{"compound": "Ag2B2SeTe3", "space_group": "C2", "method": "PBEsol", "volume of the unit cell [Å³]": 352.1, "number of formula units Z": 2, "volume per atom [Å³]": 22.01}
{"compound": "EuPd2Si2", "space_group": "I4/mmm", "method": "PBE0", "volume of the unit cell [Å³]": 179.9, "number of atoms in the cell": 10, "volume per atom [Å³]": 17.99}
{"compound": "Ba2BiO6Ta", "space_group": "C2/m", "method": "LDA", "volume of the unit cell (20 atoms) [Å³]": 303.9}
{"compound": "YNiB2", "space_group": "Pnma", "method": "r2SCAN", "volume of the unit cell (Z = 4) [Å³]": 187.2, "volume per atom [Å³]": 11.70}
{"compound": "GeHg2P4Si", "space_group": "I-4", "method": "optB88-vdW", "volume of the unit cell [Å³]": 361.0, "number of formula units Z": 2}
{"compound": "Nd4O4Se3", "space_group": "Amm2", "method": "HSE06+D3", "volume of the unit cell [Å³]": 423.3, "number of formula units Z": 2, "volume per atom [Å³]": 19.24}
{"compound": "hexagonal pentatantalum trisilicide", "method": "PET-OMAD-S (machine-learned potential)", "volume of the unit cell (Z = 2) [Å³]": 251.9}
{"compound": "GdIn3", "space_group": "Pm-3m", "method": "PBE", "volume of the unit cell [Å³]": 102.2, "number of formula units Z": 1}
{"compound": "Ba2Mn2CuAlP4", "space_group": "Pccm", "method": "r2SCAN", "volume of the unit cell [Å³]": 418.6, "number of formula units Z": 2}
{"compound": "TaCu2", "space_group": "Immm", "method": "HSE06", "volume of the unit cell [Å³]": 83.63, "number of formula units Z": 2}
{"compound": "InMgRh2", "space_group": "P4/mmm", "method": "optB88-vdW", "volume of the unit cell [Å³]": 63.76, "number of atoms in the cell": 4}
{"compound": "ZnO", "space_group": "F-43m", "method": "r2SCAN", "volume of the unit cell (Z = 4) [Å³]": 94.96, "volume per atom [Å³]": 11.87}
{"compound": "RbBaSb", "space_group": "P63/mmc", "method": "PBEsol", "volume of the unit cell [Å³]": 232.4, "number of atoms in the cell": 6}
{"compound": "BaCrSb2", "space_group": "I4/mmm", "method": "PBE", "volume of the unit cell (16 atoms) [Å³]": 484.0, "volume per atom [Å³]": 30.25}
{"compound": "AgBF4 (silver tetrafluoroborate)", "space_group": "Cmcm", "method": "PET-MAD-S 1.6 (machine-learned potential)", "volume of the unit cell (24 atoms) [Å³]": 320.2, "volume per atom [Å³]": 13.34}
{"compound": "BiAlPAs", "space_group": "Cc", "method": "r2SCAN", "volume of the unit cell [Å³]": 407.0, "number of atoms in the cell": 16, "volume per atom [Å³]": 25.43}